Na-Ba-Bi compound NaBaBi [P-62m] / r2SCAN+rVV10 / unit cell volume (9 atoms) 328.2 Å³
Al$_{4}$Mn$_{4}$WCr$_{3}$Mo$_{4}$ [P-43m] / LDA / unit cell volume 203.8 Å³ / number of atoms in the cell 16
ZnTlAs3O6 [R3] / LDA / unit cell volume (hexagonal axes) 541.2 Å³ / number of atoms in the cell 33 / volume per atom 16.40 Å³
Ca2GaSbO6 [C2/m] / r²SCAN / unit cell volume (20 atoms) 230.1 Å³
HfBa$_{2}$S$_{2}$Se$_{2}$ [I4/mmm] / r²SCAN / unit cell volume (Z = 2) 404.8 Å³
CdSnMgO$_{3}$ (cadmium tin magnesium oxide) [Pmm2] / r²SCAN / unit cell volume 207.5 Å³ / number of atoms in the cell 12 / volume per atom 17.29 Å³
pre-perovskite PbTiO3 [I4/m] / CHGNet 0.3.0 (machine-learned potential) / unit cell volume 617.0 Å³ / number of atoms in the cell 40
FeCuSeTe [Pmm2] / LDA / unit cell volume (Z = 1) 81.73 Å³
Ru$_{3}$O$_{5}$F [Pmn2$_{1}$] / GGA-PBE / unit cell volume (18 atoms) 196.7 Å³
WMoSn$_{2}$Pt$_{2}$S$_{12}$ [C2] / rev-vdW-DF2 / unit cell volume (36 atoms) 759.3 Å³
Ca2AgO6I [Fm-3m] / GGA-PBEsol / unit cell volume 543.5 Å³ / number of formula units Z 4
FeB-type hafnium monosilicide / r2SCAN+SOC / unit cell volume 135.1 Å³ / number of atoms in the cell 8 / volume per atom 16.89 Å³
Mg2Zn3Se3Te2 [R3m] / GGA-PBEsol / unit cell volume (hexagonal axes) 786.7 Å³ / number of atoms in the cell 30 / volume per atom 26.22 Å³
Sc-Zn-Sn compound Sc$_{2}$Zn$_{2}$Sn [Cmmm] / GGA-PBEsol / unit cell volume 185.9 Å³ / number of atoms in the cell 10 / volume per atom 18.59 Å³
Sc-Ni-Cu compound ScNiCu [I4mm] / PET-OMat-S (machine-learned potential) / unit cell volume (6 atoms) 87.16 Å³
Ni$_{8}$Sn$_{2}$Sb (nickel tin antimonide) [Immm] / PET-OMat-S (machine-learned potential) / unit cell volume (22 atoms) 302.5 Å³